Calculated properties

* Ti2NbZn (I4/mmm, no. 139): r2SCAN+SOC unit cell volume 130.9 Å³, number of formula units Z 2, volume per atom 16.36 Å³
* Ca6Pt2Au (P-31m, no. 162): PET-MAD-S 1.6 (machine-learned potential) conventional cell volume (9 atoms) 294.6 Å³
* Ta4W2Ru3 (P-3m1, no. 164): r2SCAN meta-GGA unit cell volume (9 atoms) 144.1 Å³
* Sn2SeCTe5 (P3m1, no. 156): rev-vdW-DF2 conventional cell volume (Z = 1) 250.1 Å³, volume per atom 27.79 Å³